Computed values

hexagonal Mg5Pb in No. 189 by PET-MAD-S 1.6 (machine-learned potential) -> unit-cell volume (6 atoms) 140.7 Å³
trigonal KLi3P in No. 164 by r²SCAN+rVV10 -> unit-cell volume 244.4 Å³, number of formula units Z 2
orthorhombic RbAg3I6 in No. 65 by DFT-PBEsol -> unit-cell volume 717.8 Å³, number of formula units Z 2, volume per atom 35.89 Å³
tetragonal SrAuMnAs2 in No. 119 by PET-OMat-S (machine-learned potential) -> unit-cell volume (10 atoms) 222.2 Å³
C15 LaRh2 in Fd-3m by vdW-DF3-opt2 -> unit-cell volume (Z = 8) 444.5 Å³
rhombohedral BaSrNb6O12 in No. 160 by DFT-r2SCAN -> unit-cell volume (hexagonal axes, 60 atoms) 729.4 Å³, volume per atom 12.16 Å³
monoclinic Nb5VCr2 in No. 5 by DFT-PBEsol -> unit-cell volume (Z = 2) 246.7 Å³
monoclinic TaNbP2 in No. 7 by DFT-r2SCAN -> unit-cell volume 126.8 Å³, number of atoms in the cell 8, volume per atom 15.85 Å³
NdPt2In7 in I4/mmm by r²SCAN+rVV10 -> unit-cell volume 460.2 Å³, number of formula units Z 2
orthorhombic Lu2GaAlO6 in No. 73 by DFT-HSE06 -> unit-cell volume (160 atoms) 1851 Å³, volume per atom 11.57 Å³
tetragonal CaZn2Ga2 in No. 129 by DFT-PBEsol -> unit-cell volume 185.9 Å³, number of atoms in the cell 10
CsRbNb2N4 in F-43m by HSEsol -> unit-cell volume 679.5 Å³, number of atoms in the cell 32, volume per atom 21.23 Å³
Mn2STe in P-6m2 by PET-OMat-S (machine-learned potential) -> unit-cell volume (4 atoms) 75.12 Å³, volume per atom 18.78 Å³
trigonal CsLiZnO2 in No. 156 by LAK -> unit-cell volume 76.99 Å³, number of atoms in the cell 5, volume per atom 15.40 Å³
Zr2Nb2Cu in I4/mmm by DFT-PBEsol -> unit-cell volume (Z = 2) 181.1 Å³, volume per atom 18.11 Å³
orthorhombic Sr2PtAuAl4 in No. 38 by DFT-r2SCAN -> unit-cell volume 363.0 Å³, number of atoms in the cell 16
orthorhombic Zr2ZnN in No. 63 by DFT-r2SCAN -> unit-cell volume 249.7 Å³, number of formula units Z 4, volume per atom 15.61 Å³
Ba2Bi5As in Cm by DFT-r2SCAN -> unit-cell volume (Z = 2) 590.6 Å³, volume per atom 36.91 Å³
half-Heusler CdCuSb by PBE+D3 -> unit-cell volume 248.6 Å³, number of atoms in the cell 12
tetragonal NbPt6Sn in No. 123 by DFT-r2SCAN -> unit-cell volume (Z = 1) 128.3 Å³, volume per atom 16.04 Å³
orthorhombic In2AlN3 in No. 36 by DFT-PBE -> unit-cell volume (Z = 4) 336.0 Å³
tetragonal Li2SrSiO4 in No. 121 by PBEsol+D3 -> unit-cell volume 174.5 Å³, number of atoms in the cell 16, volume per atom 10.91 Å³
K2Ba2BiSb in P-4m2 by r²SCAN+D3(BJ)-ATM -> unit-cell volume 563.4 Å³, number of atoms in the cell 12
TiNbWRu in Pmmm by TM -> unit-cell volume (Z = 1) 62.59 Å³
ZnO in F-43m by SCAN -> unit-cell volume 93.76 Å³, number of atoms in the cell 8
tetragonal LaZrIr in No. 129 by DFT-r2SCAN -> unit-cell volume 149.2 Å³, number of formula units Z 2
trigonal In2AlP3 in No. 156 by DFT (LDA) -> unit-cell volume 138.1 Å³, number of formula units Z 1
hexagonal CsV3F9 in No. 191 by r²SCAN+U -> unit-cell volume (13 atoms) 193.2 Å³
hexagonal TlGaSeTe in No. 187 by MACE-MPA-0+D3(BJ) (machine-learned potential) -> unit-cell volume (Z = 2) 229.3 Å³
Zr2O in P-3m1 by SevenNet-l3i5 (machine-learned potential) (remark: doubtful: it relaxed to a cell whose proportions differ from the given one's by over 8%) -> unit-cell volume 47.48 Å³, number of formula units Z 1, volume per atom 15.83 Å³
hexagonal KNaBeF4 in No. 173 by DFT-r2SCAN -> unit-cell volume 210.3 Å³, number of formula units Z 2
rhombohedral LaHfP2 in No. 166 by MS2 -> unit-cell volume (hexagonal axes) 260.2 Å³, number of formula units Z 3